{"compound": "trirutile NiSb2O6", "method": "r2SCAN+U and HSE06", "highest polar LO phonon frequency [cm⁻¹]": 792}
{"compound": "triclinic Ca2Nb2O7", "space_group": "P-1, triclinic", "method": "DFT (r2SCAN)", "highest polar LO phonon frequency [cm⁻¹]": 891}
{"compound": "triclinic Bi2MgTiO6", "space_group": "P1, triclinic", "method": "DFT (r2SCAN)", "highest polar LO phonon frequency [cm⁻¹]": 800}
{"compound": "rhombohedral Sr3Sc(BO3)3", "space_group": "R-3, rhombohedral", "method": "DFT (r2SCAN)", "highest polar LO phonon frequency [cm⁻¹]": 1350}
{"compound": "triclinic BaSiTe3", "space_group": "P-1, triclinic", "method": "r2SCAN and r2SCAN+rVV10", "highest polar LO phonon frequency [cm⁻¹]": 400}
{"compound": "monoclinic P", "space_group": "Pm, monoclinic", "method": "r2SCAN and r2SCAN+rVV10", "highest polar LO phonon frequency [cm⁻¹]": 469}
{"compound": "rhombohedral BaNi2(AsO4)2", "space_group": "R-3, rhombohedral", "method": "r2SCAN+U and HSE06", "highest polar LO phonon frequency [cm⁻¹]": 908}
{"compound": "triclinic AuSb2F12", "space_group": "P-1, triclinic", "method": "r2SCAN+rVV10 and HSE06", "highest polar LO phonon frequency [cm⁻¹]": 720}
{"compound": "triclinic CsSnS3", "space_group": "P-1, triclinic", "method": "r2SCAN and r2SCAN+rVV10", "highest polar LO phonon frequency [cm⁻¹]": 368}
{"compound": "orthorhombic CsGeB3O7", "space_group": "Pna21, orthorhombic", "method": "DFT (r2SCAN)", "highest polar LO phonon frequency [cm⁻¹]": 1523}
{"compound": "tetragonal Ag2MgSiS4", "space_group": "I-4, tetragonal", "method": "DFT (r2SCAN)", "highest polar LO phonon frequency [cm⁻¹]": 534}
{"compound": "RuSi4P4", "space_group": "P1", "method": "DFT (r2SCAN)", "highest polar LO phonon frequency [cm⁻¹]": 534}